Task: estimate the r2SCAN with HSE06 band edges result for a vacant Sr site in Al6Sr2O11 (Pnnm) (at (x, y, z) = (0.04, 0.15, 0), Wyckoff 4g) (remark: further charges may be stable).
Answer: photoluminescence linewidth at 300 K for recombination of a conduction-band electron with the defect in charge state -1 0.81 eV

Q: What does HSE06 + spin-orbit coupling give for electrons in K3As (P63/mmc)?
A: The maximum power factor divided by relaxation time at 300 K is 1.6 ×10¹⁰ W/(m K² s), the maximum power factor divided by relaxation time at 600 K is 4.3 ×10¹⁰ W/(m K² s) and the maximum power factor divided by relaxation time at 900 K is 8.0 ×10¹⁰ W/(m K² s).

Task: estimate the DFT-r2SCAN result for Rh2O3 (Pbcn).
Answer: largest ωLO among the polar modes 667 cm⁻¹

Task: estimate the HSEsol result for HgAg16Ca7Te16 (C2/m).
Answer: average volume per atom 26.7 Å³/atom

As measured, Mg2GeO4 (spinel, Fd-3m) has an optical gap of 5.1 eV (film, spectroscopic ellipsometry).
Task: estimate the DFT-HSE06 result for Mg2GeO4 (Fd-3m).
Answer: computed minimum direct band gap 5.22 eV

Q: What does MACE-MPA-0 (machine-learned potential) give for ZnAu3 (P63/mmc)?
A: The second-order elastic constant C44 is 5.36 GPa and the Poisson's ratio νH in the Hill approximation is 0.451.

Q: What does r2SCAN+rVV10 give for Ni(111) in contact with CaWO4(001) (remark: this method failed a lab check: a work of adhesion's change between two substrates)?
A: The interfacial work of separation is 0.860 J/m^2, the metal–substrate work of adhesion Wa (not exceeding 2σ_metal) is 0.859 J/m^2 and the contact angle is 131 °.

Task: estimate the r2SCAN+rVV10 result for RbTmSnI6 (P312) (remark: 4f levels left out).
Answer: energy above the convex hull 34 meV per atom, calculated density 4.56 g cm⁻³ and DFT+SOC formation energy -1.226 eV/atom

Q: What does DFT-r2SCAN give for La2Cu4AgSn3 (P-4m2)?
A: The absorptive part ε2 of the interband dielectric function averaged from 800 to 2500 nm is 31.

Task: estimate the PBEsol + spin-orbit coupling result for CdI2-type ZrTe2.
Answer: resistivity at 300 K with current parallel to a 46 μΩ·cm and resistivity ρc at T = 300 K 120 μΩ·cm

Q: What does r2SCAN shifted to the HSE06 gap give for Ga3Cs2 (I4/mmm)?
A: The computed absorption onset relative to the band gap is 0.82 eV, the E_onset (direct absorption, α = 10/μm) is 1.24 eV, the optical absorption coefficient for vertical transitions at a wavelength of 589 nm is 58 per μm and the ideal solar cell efficiency for a 0.5 μm thick absorber with direct absorption only is 0.5 %.

Task: estimate the DFT-HSE06 result for Ru2PbS6 (P-31m).
Answer: ΔHf -0.35 eV/atom